First-principles data

InGa3N4 [P-43m] was studied in PBE+D3, where its unit cell volume equals 101.9 Å³ and its number of formula units Z equals 1.
Within r²SCAN, orthorhombic LaPdIn₂ [Cmcm] is found to have a unit cell volume (Z = 4) of 381.8 Å³ and a volume per atom of 23.86 Å³.
tetragonal Al₂SbAs [I4̄2d] was studied in HSEsol, where its unit cell volume equals 407.2 Å³ and its number of formula units Z equals 4.
Within r²SCAN, AcRhSbO6 [P-31c] is found to have a unit cell volume of 259.4 Å³ and a number of formula units Z of 2.
tetragonal BiCu₂InTe₄ [I4̄] was studied in r2SCAN+rVV10, where its unit cell volume equals 505.3 Å³ and its number of atoms in the cell equals 16.
Within GGA-PBEsol, rhombohedral V₂Mn₃CoPb₂ [R3m] is found to have a unit cell volume (hexagonal axes) of 326.5 Å³ and a number of atoms in the cell of 24.
tetragonal Zn₂GeSe₄ [I4̄2m] was studied in HSE, where its unit cell volume equals 349.4 Å³ and its number of atoms in the cell equals 14.
tetragonal LiCuSe [P4/nmm] was studied in r²SCAN, where its unit cell volume (Z = 2) equals 99.42 Å³.
Within PET-OMat-S (machine-learned potential), GeSi2O6 [C2] is found to have a unit cell volume (18 atoms) of 245.4 Å³.
Within vdW-DF3-opt1, tetragonal SrZrO3 [I4/mcm] is found to have a unit cell volume (Z = 4) of 275.5 Å³ and a volume per atom of 13.78 Å³.
Within r2SCAN+D4, orthorhombic AlH₂(BH₄) [Pban] is found to have a unit cell volume (16 atoms) of 114.2 Å³ and a volume per atom of 7.140 Å³.
trigonal In₂AlSb₃ [P3m1] was studied in GGA-PBEsol, where its unit cell volume (Z = 1) equals 196.2 Å³ and its volume per atom equals 32.70 Å³.
Within r²SCAN, CoAuSn4 [P4/mmm] is found to have a unit cell volume of 132.9 Å³, a number of formula units Z of 1 and a volume per atom of 22.14 Å³.
trigonal Zr₂SSeTe₂ [P3m1] was studied in rVV10, where its unit cell volume equals 334.5 Å³, its number of formula units Z equals 2 and its volume per atom equals 27.87 Å³.
Within r²SCAN, monoclinic La₄PtAu [P2₁/m] is found to have a unit cell volume of 378.8 Å³ and a number of atoms in the cell of 12.
tetragonal Re₂CuSnSb₄ [I4̄2m] was studied in r²SCAN, where its unit cell volume (16 atoms) equals 455.8 Å³.